First-principles data

[vdW-DF-cx] LaPSc [#139]: near-Fermi-level density of states (DOS, window half-width ≈ 0.2 eV) = 1.334 states/eV per atom
[DFT (PBEsol)] Fe3Co3Ni4 [P3m1]: near-Fermi-level density of states (DOS, window half-width ≈ 0.2 eV) = 1.179 states/eV per atom, spin polarization near the Fermi level = -44.11 %, largest local magnetic moment (spin contribution) = 2.326 μB
[vdW-DF-C09] CuHf₂W [#123]: near-Fermi-level density of states (DOS, window half-width ≈ 0.2 eV) = 0.879 states/eV per atom, average band velocity magnitude at E_F = 4.057 10⁵ m/s
[rSCAN] HfPtCuZn [F-43m], on the lattice of TaPtCuZn: near-Fermi-level density of states (DOS, window half-width ≈ 0.2 eV) = 0.499 states/eV per atom, average band velocity magnitude at E_F = 5.142 10⁵ m/s